## LiZr8CoPd8Pb8 (P-42m, tetragonal), double counting: fixed, bands: r2scan, kelvin: 600
r2SCAN+DMFT at 600 K with a fixed double counting, paramagnetic results
PM-state E_gap (DMFT): 0.0 eV
largest dynamically screened local magnetic moment along a single axis in the paramagnetic phase (DMFT): 0.98 μB
largest instantaneous local magnetic moment along one axis from DMFT: 1.52 μB

## FeS (iron monosulfide) (P2/c, monoclinic), j: 0.5, double counting: fixed, bands: r2scan, kelvin: 600
r2SCAN+DMFT at 600 K with J = 0.5 eV and a fixed double counting, paramagnetic results
PM-state E_gap (DMFT): 0.0 eV
largest dynamically screened local magnetic moment along a single axis in the paramagnetic phase (DMFT): 0.74 μB
largest instantaneous local magnetic moment along one axis from DMFT: 1.92 μB
experiment: FeS (P-62c): band gap = 0.1 eV (p-type)

## TiNbC2 (R-3m, rhombohedral)
r2SCAN+DMFT at 600 K with a fixed double counting, paramagnetic results
PM-state E_gap (DMFT): 0.0 eV
ratio of the DMFT effective mass to the band mass: 1.06
largest instantaneous local magnetic moment along one axis from DMFT: 1.63 μB
largest dynamically screened local magnetic moment along a single axis in the paramagnetic phase (DMFT): 0.06 μB

## La2RuC4 (Ibam)
PBEsol+DMFT at 600 K with a fixed double counting, paramagnetic results
PM-state E_gap (DMFT): 0.0 eV
ratio of the DMFT effective mass to the band mass: 1.05
DMFT Sommerfeld coefficient per mole of formula units: 3.2 mJ/(mol K²)
largest instantaneous local magnetic moment along one axis from DMFT: 1.53 μB
largest dynamically screened local magnetic moment along a single axis in the paramagnetic phase (DMFT): 0.05 μB

## LaV3Sb4 (Cm, monoclinic), double counting: fixed, bands: pbesol, kelvin: 600
PBEsol+DMFT at 600 K with a fixed double counting, paramagnetic results
PM-state E_gap (DMFT): 0.0 eV
ratio of the DMFT effective mass to the band mass: 1.63
DMFT Sommerfeld coefficient per mole of formula units: 22.8 mJ/(mol K²)
largest dynamically screened local magnetic moment along a single axis in the paramagnetic phase (DMFT): 0.84 μB
largest instantaneous local magnetic moment along one axis from DMFT: 2.13 μB

## Nb3AlC (Cmcm)
PBEsol+DMFT at 600 K with a fixed double counting, paramagnetic results
PM-state E_gap (DMFT): 0.0 eV
ratio of the DMFT effective mass to the band mass: 1.09
DMFT Sommerfeld coefficient per mole of formula units: 5.5 mJ/(mol K²)
instantaneous local moment (DFT+DMFT): 1.713 μB
long-time μ_loc (DMFT): 0.09 μB

## SrNi2P4 (Fddd, orthorhombic), u: 8.5, double counting: fixed, bands: pbesol, kelvin: 600
PBEsol+DMFT at 600 K with U = 8.5 eV and a fixed double counting, paramagnetic results
PM-state E_gap (DMFT): 0.0 eV
ratio of the DMFT effective mass to the band mass: 1.18
DMFT Sommerfeld coefficient per mole of formula units: 6.8 mJ/(mol K²)
largest dynamically screened local magnetic moment along a single axis in the paramagnetic phase (DMFT): 0.07 μB
largest instantaneous local magnetic moment along one axis from DMFT: 0.97 μB

## Ca3Ni7C2 (R-3m, rhombohedral), u: 6.0, j: 0.93, double counting: fixed, bands: pbesol, kelvin: 600
PBEsol+DMFT at 600 K with U = 6 eV, J = 0.93 eV and a fixed double counting, paramagnetic results
PM-state E_gap (DMFT): 0.0 eV
ratio of the DMFT effective mass to the band mass: 1.14
DMFT Sommerfeld coefficient per mole of formula units: 8.7 mJ/(mol K²)
largest dynamically screened local magnetic moment along a single axis in the paramagnetic phase (DMFT): 0.03 μB
largest instantaneous local magnetic moment along one axis from DMFT: 0.99 μB

## W3Mn2C (P4132, cubic), double counting: fixed, bands: r2scan, kelvin: 600
r2SCAN+DMFT at 600 K with a fixed double counting, paramagnetic results
PM-state E_gap (DMFT): 0.0 eV
long-time μ_loc (DMFT): 1.27 μB
instantaneous local moment (DFT+DMFT): 2.43 μB

## MgNi2Pd9Te2 (P4/mmm, tetragonal), double counting: fixed, bands: pbesol, kelvin: 600
PBEsol+DMFT at 600 K with a fixed double counting, paramagnetic results
PM-state E_gap (DMFT): 0.0 eV
largest dynamically screened local magnetic moment along a single axis in the paramagnetic phase (DMFT): 0.78 μB
largest instantaneous local magnetic moment along one axis from DMFT: 1.05 μB

## VFe (I4/mcm, tetragonal), double counting: fixed, bands: pbesol, kelvin: 600
PBEsol+DMFT at 600 K with a fixed double counting, paramagnetic results
PM-state E_gap (DMFT): 0.0 eV
ratio of the DMFT effective mass to the band mass: 1.63
DMFT Sommerfeld coefficient per mole of formula units: 13.0 mJ/(mol K²)
largest dynamically screened local magnetic moment along a single axis in the paramagnetic phase (DMFT): 1.10 μB
largest instantaneous local magnetic moment along one axis from DMFT: 2.06 μB

## Zr3V3C (Fd-3m)
PBEsol+DMFT at 600 K with a fixed double counting, paramagnetic results
PM-state E_gap (DMFT): 0.0 eV
ratio of the DMFT effective mass to the band mass: 1.22
DMFT Sommerfeld coefficient per mole of formula units: 22.0 mJ/(mol K²)
largest instantaneous local magnetic moment along one axis from DMFT: 1.98 μB
largest dynamically screened local magnetic moment along a single axis in the paramagnetic phase (DMFT): 0.54 μB

## Co3Ni4Cu (P4/mmm, tetragonal), double counting: fixed, bands: r2scan, kelvin: 600
r2SCAN+DMFT at 600 K with a fixed double counting, paramagnetic results
PM-state E_gap (DMFT): 0.0 eV
largest dynamically screened local magnetic moment along a single axis in the paramagnetic phase (DMFT): 0.85 μB
largest instantaneous local magnetic moment along one axis from DMFT: 1.60 μB

## Ca8La12Fe8AgC12Sb7 (Fm-3m, cubic), double counting: fixed, bands: pbesol, kelvin: 600
PBEsol+DMFT at 600 K with a fixed double counting, paramagnetic results
PM-state E_gap (DMFT): 0.0 eV
ratio of the DMFT effective mass to the band mass: 1.25
DMFT Sommerfeld coefficient per mole of formula units: 119.9 mJ/(mol K²)
largest dynamically screened local magnetic moment along a single axis in the paramagnetic phase (DMFT): 0.46 μB
largest instantaneous local magnetic moment along one axis from DMFT: 1.80 μB

## V3AsN (Cmcm, orthorhombic)
PBEsol+DMFT at 600 K with a fixed double counting, paramagnetic results
PM-state E_gap (DMFT): 0.0 eV
ratio of the DMFT effective mass to the band mass: 1.35
DMFT Sommerfeld coefficient per mole of formula units: 15.0 mJ/(mol K²)
largest instantaneous local magnetic moment along one axis from DMFT: 1.87 μB
largest dynamically screened local magnetic moment along a single axis in the paramagnetic phase (DMFT): 0.30 μB
experiment: band gap = 0 eV (filled Re3B type, a metal, no gap)

## Ti3VMn2C (F-43m)
PBEsol+DMFT at 600 K with a fixed double counting, paramagnetic results
PM-state E_gap (DMFT): 0.0 eV
ratio of the DMFT effective mass to the band mass: 1.67
DMFT Sommerfeld coefficient per mole of formula units: 24.0 mJ/(mol K²)
largest instantaneous local magnetic moment along one axis from DMFT: 2.56 μB
largest dynamically screened local magnetic moment along a single axis in the paramagnetic phase (DMFT): 1.48 μB

## HfTi2N (Cmmm, orthorhombic)
r2SCAN+DMFT at 600 K with a fixed double counting, paramagnetic results
PM-state E_gap (DMFT): 0.0 eV
ratio of the DMFT effective mass to the band mass: 1.10
DMFT Sommerfeld coefficient per mole of formula units: 3.6 mJ/(mol K²)
largest instantaneous local magnetic moment along one axis from DMFT: 1.54 μB
largest dynamically screened local magnetic moment along a single axis in the paramagnetic phase (DMFT): 0.00 μB

## Fe6NiRh4Ga (I-4m2, tetragonal)
PBEsol+DMFT at 600 K with a fixed double counting, paramagnetic results
PM-state E_gap (DMFT): 0.0 eV
largest instantaneous local magnetic moment along one axis from DMFT: 2.95 μB
largest dynamically screened local magnetic moment along a single axis in the paramagnetic phase (DMFT): 2.79 μB

## Ti4Cr2Ge5 (Ibam), u: 5.9, double counting: fixed, bands: pbesol, kelvin: 600
PBEsol+DMFT at 600 K with U = 5.9 eV and a fixed double counting, paramagnetic results
PM-state E_gap (DMFT): 0.0 eV
ratio of the DMFT effective mass to the band mass: 1.59
DMFT Sommerfeld coefficient per mole of formula units: 32.8 mJ/(mol K²)
largest dynamically screened local magnetic moment along a single axis in the paramagnetic phase (DMFT): 0.93 μB
largest instantaneous local magnetic moment along one axis from DMFT: 2.263 μB

## Zr2Co2In (P4/mbm), double counting: fixed, bands: r2scan, kelvin: 600
r2SCAN+DMFT at 600 K with a fixed double counting, paramagnetic results
PM-state E_gap (DMFT): 0.0 eV
ratio of the DMFT effective mass to the band mass: 1.34
DMFT Sommerfeld coefficient per mole of formula units: 16.0 mJ/(mol K²)
largest dynamically screened local magnetic moment along a single axis in the paramagnetic phase (DMFT): 0.30 μB
largest instantaneous local magnetic moment along one axis from DMFT: 1.43 μB

## Ti2TaGe2 (P4/mbm, tetragonal)
r2SCAN+DMFT at 600 K with a fixed double counting, paramagnetic results
PM-state E_gap (DMFT): 0.0 eV
ratio of the DMFT effective mass to the band mass: 1.10
DMFT Sommerfeld coefficient per mole of formula units: 5.2 mJ/(mol K²)
largest instantaneous local magnetic moment along one axis from DMFT: 1.59 μB
largest dynamically screened local magnetic moment along a single axis in the paramagnetic phase (DMFT): 0.08 μB

## Mo12Fe12C5 (F-43m, cubic), double counting: fixed, bands: r2scan, kelvin: 600
r2SCAN+DMFT at 600 K with a fixed double counting, paramagnetic results
PM-state E_gap (DMFT): 0.0 eV
largest dynamically screened local magnetic moment along a single axis in the paramagnetic phase (DMFT): 0.84 μB
largest instantaneous local magnetic moment along one axis from DMFT: 2.03 μB

## HfTi7MnB18 (P6mm, hexagonal)
r2SCAN+DMFT at 600 K with a fixed double counting, paramagnetic results
PM-state E_gap (DMFT): 0.0 eV
instantaneous local moment (DFT+DMFT): 2.61 μB
long-time μ_loc (DMFT): 1.97 μB

## NbMnFeAl (F-43m, cubic), double counting: fixed, bands: r2scan, kelvin: 600
r2SCAN+DMFT at 600 K with a fixed double counting, paramagnetic results
PM-state E_gap (DMFT): 0.0 eV
largest dynamically screened local magnetic moment along a single axis in the paramagnetic phase (DMFT): 0.89 μB
largest instantaneous local magnetic moment along one axis from DMFT: 2.02 μB